First-principles data

Bi<sub>2</sub>Ti<sub>5</sub>Sn<sub>17</sub>O<sub>48</sub> (C2/m) / r²SCANh / formation energy: -2.07 eV/atom
MgTiPt (P-3m1) / DFT-r2SCAN / shear modulus: 49.7 GPa / Young's modulus (Y): 131 GPa / Poisson ratio: 0.32 / calculated density: 8.87 g/cm3 / bulk modulus (K): 118 GPa / elastic anisotropy index Aᵁ: 0.59